FrCr(CO3)2 (space group R-3)
functional: r2SCAN+U
Curie temperature: 14 K
mean-field transition temperature TMF: 30 K
asymptotic Curie temperature: 30 K
magnon band width: 7.7 meV

Ag4AuF5 (silver gold fluoride) (space group Immm)
functional: r²SCAN
remark: has imaginary modes; may be too low, without LO-TO splitting
ω_max: 461 1/cm

WMoS4 (tungsten molybdenum sulfide) (space group Amm2), Re at the W position, in the growth environment that most promotes this defect
functional: r2SCAN+rVV10 with HSE06 band edges
defect formation enthalpy with the Fermi energy at midgap: 0.68 eV

intermetallic BaPtIn5 (space group P4/mmm)
functional: r²SCAN
DOS at the Fermi level: 0.35 per eV per atom

monoclinic Ga2O3, Mg at the Ga position neighboring S at the O position
functional: HSE
binding energy Eb ((Mg(Ga)-S(O))^{•} formed from Mg(Ga)′ + S(O)^{••}, > 0 is attractive): 0.88 eV
binding energy Eb ((Mg(Ga)-S(O))′ formed from Mg(Ga)′ + S(O)^{×}, > 0 is attractive): -0.09 eV

LaPd2B2C (space group I4/mmm)
functional: r²SCAN
λ_dip (reflectance): 690 nm
reflectance at the dip: 33 %

D022 VNi3 (space group I4/mmm)
functional: CHGNet 0.3.0 (machine-learned potential)
remark: without LO-TO splitting
maximum zone-center phonon frequency (no LO-TO splitting): 187 1/cm

PuIr2Si2 (plutonium iridium silicide) (space group P4/nmm)
functional: r²SCAN
average Bader charge of Pu: 1.57 e
average Bader charge of Ir: -1.85 e
average Bader charge of Si: 1.06 e